Calculated properties

CoSbS (space group Pbca), Cl on S's site, in the growth that favours it most by r2SCAN with HSE06 band edges (remark: further charges may be stable) -> formation energy at the VBM for charge state +1 1.03 eV, formation energy at the VBM for charge state 0 2.01 eV
P1 S1 Sc1 Se3 (space group P1̄), V_Sc, in the growth that favours it most by r2SCAN+rVV10 with HSE06 band edges -> formation energy at the VBM for charge state +3 1.07 eV, formation energy at the VBM for charge state +2 0.99 eV, formation energy at the VBM for charge state +1 1.13 eV, formation energy at the VBM for charge state 0 1.89 eV, formation energy at the VBM for charge state -1 2.72 eV, formation energy at the VBM for charge state -2 4.27 eV
P2 S6 Zr1 (space group P4₂/m), O_S, site 8k at 0.21 0.31 0.18, in the growth that favours it most by r2SCAN with HSE06 band edges -> formation energy at the VBM for charge state +1 0.28 eV, formation energy at the VBM for charge state 0 0.41 eV, formation energy at the VBM for charge state -2 5.53 eV
As4 Se8 Si1 (space group F4̄3m), Seᵢ, in the growth that favours it most by r2SCAN+rVV10 with HSE06 band edges -> formation energy at the VBM for charge state +4 1.04 eV, formation energy at the VBM for charge state +3 1.01 eV, formation energy at the VBM for charge state +2 0.83 eV, formation energy at the VBM for charge state +1 1.47 eV, formation energy at the VBM for charge state 0 1.67 eV, formation energy at the VBM for charge state -2 3.78 eV
Ca3 O1 Si1 (space group Imma), V_Ca, site 8g at 0.25 0.52 0.25, in the growth that favours it most by r2SCAN with HSE06 band edges -> formation energy at the VBM for charge state 0 1.45 eV, formation energy at the VBM for charge state -1 1.45 eV, formation energy at the VBM for charge state -2 1.46 eV
antifluorite Na2Se (space group Fm-3m), Cl on Se's site, in the growth that favours it most by r2SCAN+rVV10 with HSE06 band edges -> formation energy at the VBM for charge state +1 -2.02 eV, formation energy at the VBM for charge state 0 0.93 eV
Be1 C1 N2 (space group I4̄m2), Sc_Be, in equilibrium with the phases into which the crystal would decompose by r2SCAN with HSE06 band edges -> formation energy at the VBM for charge state +1 0.07 eV, formation energy at the VBM for charge state 0 3.11 eV, formation energy at the VBM for charge state -1 6.55 eV, formation energy at the VBM for charge state -2 11.20 eV, formation energy at the VBM for charge state -3 14.26 eV
As4 Mg2 Si1 Sn1 (space group I4̄), P_Si, in the growth that favours it most by r2SCAN+rVV10 with HSE06 band edges -> formation energy at the VBM for charge state +1 0.30 eV, formation energy at the VBM for charge state 0 1.71 eV, formation energy at the VBM for charge state -1 3.27 eV, formation energy at the VBM for charge state -2 5.43 eV, formation energy at the VBM for charge state -3 7.45 eV